Calculated properties

orthorhombic Sr3CoNbN4 in Pnna by r²SCAN -> ΔEf -0.93 eV/atom
tetragonal CuGa3P2Se2 in P-4m2, conduction-band electrons by r2SCAN with spin–orbit coupling (remark: The undoped crystal's own electrons and holes change the coefficient by 10 μV/K or more up to 10¹⁸ per cm³ at 900 K, and the second set's often at heavier doping and lower temperature too. Those values hang on the gap, and on giving electrons and holes the same relaxation time. r2SCAN usually makes a gap too narrow. HSE06 gives these bands a gap of 1.53 eV) -> maximum power factor per unit relaxation time (PF/τ) for Seebeck magnitudes ≥ 100 μV/K at 300 K 4.9 ×10¹⁰ W/(m K² s), maximum power factor per unit relaxation time (PF/τ) for Seebeck magnitudes ≥ 100 μV/K at 600 K 22 ×10¹⁰ W/(m K² s)
cubic RhPdIn2 in Fm-3m by HSE06 -> ΔEf -0.65 eV/atom
monoclinic AuSb in Cm by r²SCAN -> absorption cross section per particle volume (C_abs/V) for a small sphere immersed in water, 400 to 700 nm 6.5 μm²/μm³, absorption cross section per particle volume (C_abs/V) for a small sphere immersed in water, 700 to 1350 nm 1.6 μm²/μm³
monoclinic Mg3TeSe2 in Cc, Te vacancy (V_Te) by r2SCAN+rVV10 with HSE06 band edges (remark: further charges may be stable) -> transition level ε(2+/0) measured from the VBM 1.73 eV, transition level ε(2+/0) measured down from the CBM 1.52 eV, transition level ε(0/−) measured from the VBM 3.10 eV, transition level ε(0/−) measured down from the CBM 0.14 eV
hexagonal GdAgSi(10-10) slab in P-62m, terminated by half a layer of GdAgSi over Ag by r²SCAN -> m_loc of the uppermost Gd sites 7.12 μ_B
orthorhombic NbNiAs(100) slab in Pnma, terminated by Nb over Ni by r²SCAN -> average surface stress (fxx + fyy)/2 (positive in tension) -0.1 N/m
trigonal LaSc2MgPt2 in P-3m1 by r²SCAN -> interband ε2 at 3 eV 8.1, interband ε2 at 5 eV 7.8
orthorhombic InAsSe3 in Cmc2_1, As vacancy (V_As), growth conditions giving the lowest defect formation energy by r2SCAN+rVV10 with HSE06 band edges (remark: further charges may be stable) -> formation energy (EF = Eg/2) 0.83 eV
CsRb2K2H5 in C2/m by r²SCAN (remark: without LO-TO splitting) -> top zone-centre optical mode 733 cm^-1
rhombohedral Sr2Pd3Sb in R-3m by r²SCAN -> elastic constant C11 123 GPa, elastic constant C12 46.6 GPa, elastic constant C13 60.8 GPa, elastic constant C33 134 GPa, elastic constant C44 18.1 GPa, elastic constant C14 1.1 GPa
tetragonal SrGa2Al2 in I4/mmm by r²SCAN -> absorption cross section per particle volume (C_abs/V) for a small sphere immersed in water, 400 to 700 nm 9.5 μm²/μm³, absorption cross section per particle volume (C_abs/V) for a small sphere immersed in water, 700 to 1350 nm 5.6 μm²/μm³
orthorhombic ScMg2Pd2Zn in Pmc2_1 by r²SCAN -> reflectance (λ = 450 nm) 56 %, reflectance (λ = 550 nm) 64 %, reflectance (λ = 633 nm) 68 %, reflectance (λ = 650 nm) 69 %
stannite Cu2CoSnSe4 by r²SCAN -> Sn 5p orbital occupancy per atom 2.0, Se 4p orbital occupancy per atom 4.7, occupied Se 4p band center relative to the valence band maximum -3.75 eV
tetragonal ScMn2Pd9 in P4/mmm by r²SCAN -> electric field gradient Vzz at Sc -0.22 ×10²¹ V/m², EFG asymmetry (Sc) 0.00, absolute value of eQV_zz/h at the scandium nucleus 1.16 MHz, highest-frequency Sc NQR line 0.248 MHz, electric field gradient Vzz at Mn 0.03 ×10²¹ V/m²
monoclinic Cs2TcI4Br2 in C2/m by r2SCAN+rVV10 -> electron effective mass me* along the b direction 3.6 m_e, electron m* at 28° relative to [101] 4.0 m_e, electron m* at 10° relative to [10−1] 12 m_e